First-principles data

rhombohedral scandium hafnium nitride (Sc4HfN4) in R-3m / PBEsol+SOC / rms electron speed at EF 0.44 ×10⁶ m/s / logarithmic average phonon frequency ω_log 40 meV / coupling-weighted RMS phonon energy 47 meV / λ⟨(ħω)²⟩ 740 meV² / median phonon energy weighted by α²F(ω)/ω 40 meV / highest phonon energy ħω_max 73 meV